DFT results

| compound | space group | theory | remark | θ_D^el [K] |
|---|---|---|---|---|
| HgZn3S3Se | R3m | PBEsol | - | 262.7 |
| MnRu2Li | Fm-3m | PBEsol | not the ground state | 406.5 |
| CdPbSSe | R3m | PBEsol | - | 215.6 |
| Cd4SSeTe2 | I-42m | PBEsol | - | 174.8 |
| Ag2SeI4 | I4/m | GFN1-xTB (tight binding) | - | 113.1 |
| PtNi2B | Cmcm | r2SCAN | - | 349.5 |
| NbAg4 | C2/m | PET-OMat-S (machine-learned potential) | - | 214.8 |
| KNaCu2Te2 | P-3m1 | PBEsol | - | 232.1 |
| GaAl3As4 | Pm | PET-OMAD-S (machine-learned potential) | - | 343.7 |
| Ti2ScN | R-3m | PBEsol | - | 498.0 |
| Pt5Ga3 | Pbam | r2SCAN | - | 237.7 |
| Cu4GaFe3S8 | C2 | MACE-MPA-0 (machine-learned potential) | not the ground state | 253.7 |